[r²SCAN shifted to the HSE06 gap] ordered K0.5Na1.5AuAs (Pm): onset of direct absorption at 10 per μm = 1.47 eV, efficiency of an ideal solar cell 0.5 μm thick by direct absorption = 22.1 %
[r²SCAN+rVV10 shifted to the HSE06 gap] Ne (Fm-3m): onset of direct absorption at 10 per μm = 15.26 eV, direct absorption at 589 nm = 0.00 per μm, efficiency of an ideal solar cell 0.5 μm thick by direct absorption = 0.0 %
[r²SCAN shifted to the HSE06 gap] AgF6P (Fm-3m): onset of direct absorption at 10 per μm = 8.96 eV, direct absorption at 589 nm = 0.00 per μm, efficiency of an ideal solar cell 0.5 μm thick by direct absorption = 0.0 %
[r²SCAN+U shifted to the HSE06 gap] Co3CuF12Rb2 (P-1): onset of direct absorption at 10 per μm = 1.81 eV, efficiency of an ideal solar cell 0.5 μm thick by direct absorption = 27.8 %
[r²SCAN shifted to the HSE06 gap] Ba2O6PuTi (Fm-3m): onset of direct absorption at 10 per μm = 3.72 eV, direct absorption at 589 nm = 0.00 per μm, efficiency of an ideal solar cell 0.5 μm thick by direct absorption = 0.9 %
[r²SCAN+rVV10 shifted to the HSE06 gap] Ac2NpS6Tl3 (C2/m): onset of direct absorption at 10 per μm = 2.72 eV, direct absorption at 589 nm = 0.00 per μm
[r²SCAN shifted to the HSE06 gap] F6K2Ti (Fm-3m): onset of direct absorption at 10 per μm = 7.57 eV, direct absorption at 589 nm = 0.00 per μm, efficiency of an ideal solar cell 0.5 μm thick by direct absorption = 0.0 %
[r²SCAN+rVV10 shifted to the HSE06 gap] Cs2I6MgSr (Fm-3m): onset of direct absorption at 10 per μm = 5.10 eV, direct absorption at 589 nm = 0.00 per μm, efficiency of an ideal solar cell 0.5 μm thick by direct absorption = 0.0 %
[r²SCAN shifted to the HSE06 gap] AlF6Y (Fm-3m): onset of direct absorption at 10 per μm = 10.50 eV, direct absorption at 589 nm = 0.00 per μm, efficiency of an ideal solar cell 0.5 μm thick by direct absorption = 0.0 %
[r²SCAN shifted to the HSE06 gap] EuF6Fr2Tl (Fm-3m): onset of direct absorption at 10 per μm = 3.39 eV, direct absorption at 589 nm = 0.00 per μm, efficiency of an ideal solar cell 0.5 μm thick by direct absorption = 2.4 %
[r²SCAN shifted to the HSE06 gap] Ce2H4S (R-3m): onset of direct absorption at 10 per μm = 2.74 eV, direct absorption at 589 nm = 0.00 per μm
[r²SCAN+U shifted to the HSE06 gap] F12Mg3MnTl4 (Im-3m): onset of direct absorption at 10 per μm = 5.85 eV, direct absorption at 589 nm = 0.00 per μm, efficiency of an ideal solar cell 0.5 μm thick by direct absorption = 0.0 %
[r²SCAN+rVV10 shifted to the HSE06 gap] Rb2AgCmBr6 (Fm-3m): onset of direct absorption at 10 per μm = 5.89 eV, direct absorption at 589 nm = 0.00 per μm, efficiency of an ideal solar cell 0.5 μm thick by direct absorption = 0.0 %
[r²SCAN shifted to the HSE06 gap] Ra2ZrSnO6 (Fm-3m): onset of direct absorption at 10 per μm = 6.32 eV, direct absorption at 589 nm = 0.00 per μm, efficiency of an ideal solar cell 0.5 μm thick by direct absorption = 0.0 %